Crystal; Space group; Theory; Remark; Result
trigonal SrHfN2O8; P-3; r²SCAN; -; "cell volume (12 atoms) 137.3 Å³; volume per atom 11.44 Å³"
orthorhombic ZrTa; Cmmm; EAM (force field); -; cell volume V (Z = 2) 81.02 Å³
trigonal NbBiI; P3m1; PBE+D3(BJ); -; "volume of the unit cell 80.13 Å³; number of formula units Z 1"
Cd3Sb2; Pn-3m; r²SCAN; -; "unit cell volume 309.3 Å³; number of formula units Z 2; volume per atom 30.93 Å³"
orthorhombic VFe; Imma; r²SCAN; doubtful; cell volume V (Z = 4) 99.16 Å³
monoclinic RhRuSe4; P21/c; r²SCAN; -; "cell volume V 216.7 Å³; number of formula units Z 2"
orthorhombic Lu2NiO4; Cccm; r2SCAN+U; -; "cell volume 365.7 Å³; number of formula units Z 4"
AgTiTaO5; P-1; HSE; -; "cell volume V 240.6 Å³; number of atoms in the cell 16"
rhombohedral Hf2In2C; R-3m; PET-MAD-S 1.6 (machine-learned potential); -; "cell volume (hexagonal axes) 289.2 Å³; number of atoms in the cell 15"
K2LiPaS4; P2/m; r2SCAN+rVV10; -; "volume of the conventional unit cell 197.7 Å³; number of atoms in the cell 8"
La6MgTe8; Fm-3m; r2SCAN+rVV10; -; unit cell volume (60 atoms) 2120 Å³
tetragonal tungsten triselenide; P-421m; GGA-PBE; -; "conventional cell volume (16 atoms) 690.6 Å³; volume per atom 43.16 Å³"